Computed values

Formula & Theory & Spacing [Å] \\
\hline
Cr(110) on Ga2O3(0001) (corundum structure) & r2SCAN+rVV10 & 1.90 \\